Simulation summary

## β-GaSe (P63/mmc), F atom occupying a Se lattice site
r2SCAN+rVV10 with HSE06 band edges results
E(+1/0) - E_VBM: 0.75 eV
donor ionization energy (+1/0): 1.13 eV
acceptor ionization energy (0/-1): 0.83 eV
E_CBM - E(0/-1): 1.05 eV

## C (Fd-3m), interstitial Cl, in the growth that favours it most
r2SCAN with HSE06 band edges results
ΔEf(q = +1) with the Fermi energy at the VBM: 21.09 eV
ΔEf(q = 0) with the Fermi energy at the VBM: 22.98 eV
ΔEf(q = -1) with the Fermi energy at the VBM: 26.08 eV

## AlGaRh4Sc2 (P4/mmm)
r²SCAN results
DOS at EF: 0.12 per eV per atom

## TiO2(100) [P42/mnm]/PbTe(100) interface
r2SCAN+rVV10 results
work of separation: 0.444 J/m²
minimum distance across the interface d_min: 2.61 Å
interfacial dipole shift: 0.398 eV

## AsNiPd (P4/nmm)
r²SCAN results
first-step mass gain due to S uptake: 4.5 %

## Ca2Mo3O8 (P-1), at 300 K
r2SCAN+U results
median phonon MFP for thermal transport: 33 nm
median speed of heat-carrying phonons: 3.0 km/s
median phonon lifetime (heat-carrying modes): 9.9 ps

## BaSiZn (P63/mmc), valence-band holes
r2SCAN + SOC results
remark: The undoped crystal's own electrons and holes change the coefficient by 10 μV/K or more up to 10²¹ per cm³ at 300 K, up to 10²¹ at 600 K and up to 10²¹ at 900 K, and the second set's often at heavier doping and lower temperature too. Those values, of which some even have their sign reversed, hang on the overlap, and on giving electrons and holes the same relaxation time. r2SCAN can close a real gap. HSE06 gives these bands no gap
Seebeck coefficient S at T = 900 K and doping concentration 1e+18 cm⁻³: 2 μV/K
Seebeck coefficient S at T = 900 K and doping concentration 1e+19 cm⁻³: 2 μV/K
Seebeck coefficient S at T = 900 K and doping concentration 1e+20 cm⁻³: 4 μV/K
Seebeck coefficient S at T = 900 K and doping concentration 1e+21 cm⁻³: 20 μV/K

## Sc2Tl (P63/mmc)
r²SCAN results
Bader volume averaged over Sc sites: 14.4 Å^3
Bader volume averaged over Tl sites: 40.2 Å^3

## B6EuO12Ra2 (R-3)
r²SCAN results
Eu spin moment magnitude (with SOC): 6.70 Bohr magnetons
total spin mag. moment incl. SO coupling: 6.95 μB per formula unit

## Sr3Ga3Ge2NbO14 (P321), at 300 K
r²SCAN results
κL: 1.8 W m-1 K-1
κL (isotopically pure): 1.9 W m-1 K-1
phonon thermal conductivity κph in grains of size 100 nm: 1.6 W m-1 K-1
thermal diffusivity α (lattice only): 0.80 mm²/s
isochoric heat capacity per unit volume: 2.32 MJ/(m³ K)
anharmonic phonon linewidth as a percentage of phonon frequency (weighted by heat capacity): 3.1

## Mn3Cr(PO4)6 (R3)
r2SCAN+U shifted to the HSE06 gap results
refractive index at 589 nm (E ⊥ c): 1.40
refractive index nc at 589 nm: 1.49

## CuScS2 (P3m1), Mg on Cu's site
HSE06 results
E(+1/0) - E_VBM: 1.86 eV
donor ionization energy (+1/0): 0.04 eV